DFT results

With DFT-r2SCAN, we obtain for the lithium copper gallium sulfide LiCu$_{3}$Ga$_{4}$S$_{8}$ in P-4 a unit cell volume (16 atoms) of 301.6 Å³.
With DFT-r2SCAN, we obtain for BaY2Zr6N9 in C2/m a cell volume V (36 atoms) of 481.3 Å³ and a volume per atom of 13.37 Å³.
Calculations on RbNaOsO4 in I-4 with MACE-MPA-0 (machine-learned potential) yield a unit cell volume of 310.3 Å³, a number of atoms in the cell of 14 and a volume per atom of 22.17 Å³.
Calculations on the Ag-Al compound Ag$_{2}$Al in I4/mmm with DFT-r2SCAN yield a volume of the conventional unit cell (6 atoms) of 98.07 Å³.
Calculations on the Zr-Nb-Mn compound Zr$_{2}$NbMn$_{2}$ in Immm with PET-OMat-S (machine-learned potential) yield a unit cell volume (10 atoms) of 175.9 Å³ and a volume per atom of 17.59 Å³.
With revTPSS, we obtain for the chromium gallium carbide Cr$_{2}$GaC in P6$_{3}$/mmc a conventional cell volume (8 atoms) of 87.28 Å³.
With PBE+U, we obtain for Mg3Cr2O7 in Cmcm a volume of the conventional unit cell (48 atoms) of 494.4 Å³.
With DFT (LDA), we obtain for Ti2Se2STe in P3m1 a unit cell volume of 125.2 Å³ and a number of atoms in the cell of 6.
With MACE-MPA-0 (machine-learned potential), we obtain for the Pt-Ag compound Pt$_{5}$Ag$_{4}$ in I4/mmm a cell volume V of 295.4 Å³, a number of atoms in the cell of 18 and a volume per atom of 16.41 Å³.
With DFT-HSE06, we obtain for CaSr$_{5}$SSe$_{3}$Te$_{2}$ in Cm a unit cell volume (Z = 2) of 763.4 Å³.
Calculations on the zirconium niobium carbide Zr$_{3}$Nb$_{3}$C$_{4}$ in P3m1 with MACE-MPA-0 (machine-learned potential) yield a volume of the conventional unit cell of 146.3 Å³ and a number of atoms in the cell of 10.
Calculations on the yttrium indium nitride YInN$_{2}$ in I4$_{1}$/amd with MACE-MPA-0 (machine-learned potential) yield a unit-cell volume of 223.2 Å³ and a number of formula units Z of 4.
With DFT-HSE06, we obtain for MgTeO$_{4}$ in I-4 a cell volume V (12 atoms) of 273.4 Å³.
With r²SCAN+rVV10, we obtain for Be$_{3}$Zn$_{2}$CdHg$_{2}$Te$_{8}$ in P-4 a cell volume (16 atoms) of 445.9 Å³ and a volume per atom of 27.87 Å³.
With SevenNet-0 (machine-learned potential), we obtain for HfZr3Si4 in Pm a cell volume of 141.3 Å³ and a number of formula units Z of 1.
With vdW-DF-cx, we obtain for S in P3$_{1}$21 a volume of the unit cell of 70.15 Å³ and a number of atoms in the cell of 3.
Calculations on the Ba-Pd-Bi compound Ba$_{2}$Pd$_{6}$Bi in C2/m with DFT-r2SCAN yield a cell volume (18 atoms) of 396.4 Å³.
With DFT-PBEsol, we obtain for the Ni-Au compound Ni$_{4}$Au in C2/m (remark: doubtful: it relaxed to a cell whose proportions differ from the given one's by over 8%) a unit cell volume (10 atoms) of 117.9 Å³ and a volume per atom of 11.79 Å³.
With DFT-PBEsol, we obtain for WMoN2 in Cm a unit cell volume of 316.7 Å³ and a number of formula units Z of 8.
Calculations on rhombohedral BiI$_{3}$ with PET-OMAD-S+D3(BJ) (machine-learned potential) yield a cell volume V (hexagonal axes, Z = 6) of 904.4 Å³.
With PBE+D3(BJ), we obtain for TiZrN$_{2}$Cl$_{2}$ in P2/m a conventional cell volume of 191.0 Å³, a number of formula units Z of 2 and a volume per atom of 15.92 Å³.
Calculations on the lanthanum iridium germanide LaIr$_{2}$Ge$_{2}$ in I4/mmm with DFT-r2SCAN yield a unit cell volume of 188.2 Å³ and a number of formula units Z of 2.
Calculations on the Fe-Co compound FeCo$_{3}$ in Pmmm with DFT-PBEsol yield a cell volume (4 atoms) of 42.31 Å³ and a volume per atom of 10.58 Å³.
Calculations on GeAsF$_{7}$ in P1 with rev-vdW-DF2 yield a volume of the unit cell (Z = 1) of 151.5 Å³.
Calculations on the Mo-Cu compound MoCu$_{8}$ in I4/mmm with DFT-PBEsol yield a cell volume (Z = 2) of 213.9 Å³.
Calculations on the niobium tin sulfide NbSnS$_{2}$ in P6$_{3}$/mmc with DFT-r2SCAN yield a cell volume of 168.1 Å³ and a number of formula units Z of 2.
Calculations on the Ta-Au compound TaAu in P4/mmm with DFT-PBEsol yield a volume of the conventional unit cell (Z = 1) of 33.95 Å³.
With DFT-r2SCAN, we obtain for the Sc-Zr-Ni compound ScZr$_{3}$Ni$_{2}$ in Cmmm a unit cell volume of 442.3 Å³ and a number of formula units Z of 4.
With r²SCAN+rVV10, we obtain for the copper oxide CuO$_{2}$ in Cmcm a unit cell volume (12 atoms) of 113.2 Å³.
With r²SCAN+U+rVV10, we obtain for Rb2MnTiCl6 in C2/m a unit-cell volume of 522.0 Å³, a number of atoms in the cell of 20 and a volume per atom of 26.10 Å³.
With DFT-r2SCAN, we obtain for BaSnF4 in Cmcm a volume of the unit cell of 499.7 Å³ and a number of atoms in the cell of 24.
Calculations on MnFeCo2 in Fm-3m with DFT-r2SCAN yield a unit cell volume of 184.0 Å³, a number of atoms in the cell of 16 and a volume per atom of 11.50 Å³.